At the isotropic Eliashberg theory in r2SCAN level, La2InH in P4/nmm (spin-orbit: if heavy) (remark: relaxed again to a volume 9% larger than its try's) shows a superconducting temperature by isotropic Eliashberg theory in r2SCAN, with any correction for spin-orbit coupling of 0.0 K.
At the Eliashberg theory (on r2SCAN's linear response, with PBEsol's spin-orbit correction) level, Au2 Ba2 La1 Zn1 in #123 (spin-orbit: if heavy) shows a superconducting temperature by isotropic Eliashberg theory in r2SCAN, with any correction for spin-orbit coupling of 1.6 K, a superconducting temperature by anisotropic Eliashberg theory in r2SCAN, with any correction for spin-orbit coupling of 1.7 K, an electron-phonon coupling λ in r2SCAN, with any correction for spin-orbit coupling of 0.65, a logarithmic mean energy of the phonons that couple in r2SCAN, with any correction for spin-orbit coupling of 7.1 meV, a Sommerfeld coefficient γ in r2SCAN, with any correction for spin-orbit coupling of 19.80 mJ/(mol K²) and a London penetration depth without defects in r2SCAN, with any correction for spin-orbit coupling of 61 nm.
At the isotropic Eliashberg theory in r2SCAN level, Al2B5 in C2/m (spin-orbit: if heavy) shows a superconducting temperature by isotropic Eliashberg theory in r2SCAN, with any correction for spin-orbit coupling of 1.0 K.
According to isotropic Eliashberg theory in r2SCAN, Ba2Ni2Cu in R-3m (spin-orbit: if heavy) has a superconducting temperature by isotropic Eliashberg theory in r2SCAN, with any correction for spin-orbit coupling of 0.0 K.
At the isotropic Eliashberg theory in r2SCAN level, NiBe3 in Immm (spin-orbit: if heavy) shows a superconducting temperature by isotropic Eliashberg theory in r2SCAN, with any correction for spin-orbit coupling of 0.0 K.